{"compound": "Li2O2", "space_group": "No. 189", "system": "element: Li", "method": "harmonic phonons in HSE06 (as a correction to r2SCAN's)", "first phononic band gap edge ratio ω_top/ω_bottom from HSE06 (1 when there is no gap)": 1.37, "ZPE (HSE06) [meV atom⁻¹]": 74.0, "lattice vibrational entropy at 298 K from HSE06 harmonic phonons [J/(mol K)]": 61.6, "heat capacity at 298 K in the harmonic approximation (HSE06) [J/(mol K)]": 73.6, "average vibrational frequency of Li (HSE06) [cm-1]": 394, "HSE06 mean force constant of Li [N/m]": 69, "measured": "Li2O2 (P63/mmc): standard entropy 56.48 J/(mol K) (298 K), heat capacity 70.67 J/(mol K) (298 K)"}
{"compound": "CuSc3O5", "space_group": "Pbam", "system": "element: Cu", "method": "harmonic phonons in HSE06 (as a correction to r2SCAN's)", "first phononic band gap edge ratio ω_top/ω_bottom from HSE06 (1 when there is no gap)": 1, "ZPE (HSE06) [meV atom⁻¹]": 64.0, "lattice vibrational entropy at 298 K from HSE06 harmonic phonons [J/(mol K)]": 174.6, "heat capacity at 298 K in the harmonic approximation (HSE06) [J/(mol K)]": 174.6, "average vibrational frequency of Cu (HSE06) [cm-1]": 138, "HSE06 mean force constant of Cu [N/m]": 120}
{"compound": "SrCuTeF", "space_group": "No. 129", "system": "element: Te", "method": "harmonic phonons in HSE06 (as a correction to r2SCAN's)", "first phononic band gap edge ratio ω_top/ω_bottom from HSE06 (1 when there is no gap)": 1.1, "ZPE (HSE06) [meV atom⁻¹]": 25.2, "lattice vibrational entropy at 298 K from HSE06 harmonic phonons [J/(mol K)]": 159.2, "heat capacity at 298 K in the harmonic approximation (HSE06) [J/(mol K)]": 95.6, "average vibrational frequency of Te (HSE06) [cm-1]": 105, "HSE06 mean force constant of Te [N/m]": 97}
{"compound": "pyrochlore Lu2V2O7", "method": "harmonic phonons in HSE06 (with PBEsol+U's Born charges)", "first phononic band gap edge ratio ω_top/ω_bottom from HSE06 (1 when there is no gap)": 1.07, "ZPE (HSE06) [meV atom⁻¹]": 62.9, "lattice vibrational entropy at 298 K from HSE06 harmonic phonons [J/(mol K)]": 242, "heat capacity at 298 K in the harmonic approximation (HSE06) [J/(mol K)]": 213}